{"compound": "InSbSe3", "space_group": "R3m", "method": "r²SCAN+D3(BJ)", "cell volume V (hexagonal axes, 15 atoms) [Å³]": 393.8}
{"compound": "NiCo4Si5", "space_group": "P4/m", "method": "HISS", "remark": "doubtful", "cell volume V (10 atoms) [Å³]": 103.6}
{"compound": "TlFr2AsCl6", "space_group": "Fm-3m", "method": "r²SCAN+rVV10", "cell volume V [Å³]": 1300, "number of formula units Z": 4}
{"compound": "Ag2Se", "space_group": "Cmcm", "method": "DFT (r2SCAN)", "cell volume V [Å³]": 231.0, "number of formula units Z": 4, "volume per atom [Å³]": 19.25}
{"compound": "NiCa4", "space_group": "Pm-3m", "method": "DFT (PBEsol)", "cell volume V [Å³]": 165.9, "number of formula units Z": 1}
{"compound": "HfSSe", "space_group": "P63mc", "method": "LDA+SOC", "cell volume V [Å³]": 130.9, "number of formula units Z": 2}
{"compound": "AlIn4P2As3", "space_group": "C2", "method": "DFT (PBEsol)", "cell volume V (20 atoms) [Å³]": 517.0}
{"compound": "Ni3Cu2Ge", "space_group": "Cmmm", "method": "DFT (PBEsol)", "cell volume V [Å³]": 133.3, "number of atoms in the cell": 12}
{"compound": "Cd2Sb2O7", "space_group": "Fd-3m", "method": "DFT (PBEsol)", "cell volume V (Z = 8) [Å³]": 1103}
{"compound": "HgRbICl2", "space_group": "Pmmn", "method": "r²SCAN+rVV10", "cell volume V (10 atoms) [Å³]": 318.7}
{"compound": "Lu2O2Cl5", "space_group": "Cmmm", "method": "MACE-MPA-0 (machine-learned potential)", "cell volume V [Å³]": 469.7, "number of atoms in the cell": 18}
{"compound": "Al5Ni3CoRu", "space_group": "Amm2", "method": "DFT (PBE)", "cell volume V (Z = 2) [Å³]": 247.0}